Calculated properties

At the DFT-PBEsol level, ScSb₂Se₄Br [C2/m, No. 12] shows a cell volume V of 409.7 Å³, a number of atoms in the cell of 16 and a volume per atom of 25.60 Å³.

According to DFT (LDA), Pb₅Sn₂S₅Se₂ [R3m, No. 160] has a cell volume V (hexagonal axes) of 1042 Å³, a number of atoms in the cell of 42 and a volume per atom of 24.81 Å³.

According to DFT-PBEsol, CoPdGe₂Si₂ [R3̄m, No. 166] has a volume of the unit cell (hexagonal axes) of 270.5 Å³, a number of atoms in the cell of 18 and a volume per atom of 15.03 Å³.

According to PET-OMAD-S (machine-learned potential), BaYSe₂H [P4/mmm, No. 123] has a cell volume of 128.6 Å³, a number of atoms in the cell of 5 and a volume per atom of 25.71 Å³.

At the DFT (r2SCAN) level, TlAlIrO₆ [P3̄1c, No. 163] shows a volume of the unit cell of 207.2 Å³ and a number of atoms in the cell of 18.

At the DFT (r2SCAN) level, MgCd₂Sc₆Zn₃ [Cmmm, No. 65] shows a conventional cell volume (Z = 2) of 487.0 Å³ and a volume per atom of 20.29 Å³.

At the DFT (r2SCAN) level, Y₂Ni₃Al [P6₃/mmc, No. 194] shows a unit-cell volume (12 atoms) of 194.2 Å³.

At the r2SCAN+rVV10 level, CsBe₂Cl₅ [C2, No. 5] shows a cell volume V (16 atoms) of 388.8 Å³.

According to r2SCAN+D3(BJ), KLiTe [P4/nmm, No. 129] has a conventional cell volume (6 atoms) of 174.9 Å³.

According to DFT-PBE, Ti [Fm3̄m, No. 225] has a volume of the unit cell of 69.13 Å³ and a number of atoms in the cell of 4.

At the DFT (r2SCAN) level, Ti₄Co₅Ni [P4/mmm, No. 123] (remark: doubtful) shows a volume of the unit cell of 128.6 Å³, a number of formula units Z of 1 and a volume per atom of 12.86 Å³.

At the r2SCAN+rVV10 level, BaRh₂Bi₂ [Fddd, No. 70] shows a conventional cell volume (Z = 8) of 1049 Å³.

According to MACE-MPA-0 (machine-learned potential), PbCu₂O₃ [Cmmm, No. 65] has a cell volume V (12 atoms) of 171.2 Å³.

According to DFT (r2SCAN), K₂HfF₄Cl₂ [C2/m, No. 12] has a conventional cell volume (Z = 2) of 367.9 Å³.

At the DFT (r2SCAN) level, Ba₃LaCu₄ [P4/mmm, No. 123] shows a unit-cell volume (8 atoms) of 230.7 Å³.

According to DFT (r2SCAN), L-Mg₂NF has a unit-cell volume (16 atoms) of 175.0 Å³ and a volume per atom of 10.94 Å³.

At the DFT-PBE level, LiAlO2 [P41212] shows a unit cell volume of 172.3 Å³, a number of formula units Z of 4 and a volume per atom of 10.77 Å³.

At the r2SCAN+rVV10 level, SrAl₂S₄ [Cccm, No. 66] shows a volume of the unit cell (Z = 4) of 650.7 Å³.

At the DFT (r2SCAN) level, C₅Si₃ [Amm2, No. 38] shows a cell volume V (Z = 2) of 157.1 Å³ and a volume per atom of 9.816 Å³.

At the DFT (r2SCAN) level, Sc₅Pd₃ [P6₃/mcm, No. 193] shows a volume of the unit cell (16 atoms) of 314.4 Å³.

According to DFT-PBEsol, cubic antiperovskite Ca₃GeO [Pm3̄m, No. 221] has a unit cell volume of 102.3 Å³ and a number of formula units Z of 1.

According to r2SCAN+rVV10, TiTeF₈ [P2₁2₁2₁, No. 19] has a conventional cell volume of 558.4 Å³, a number of atoms in the cell of 40 and a volume per atom of 13.96 Å³.

According to DFT (r2SCAN), Li2MgTl [F-43m] has a unit cell volume (16 atoms) of 312.3 Å³.

At the DFT (r2SCAN) level, Ag2HgSiS2Te2 [C2] shows a unit-cell volume of 422.2 Å³, a number of formula units Z of 2 and a volume per atom of 26.39 Å³.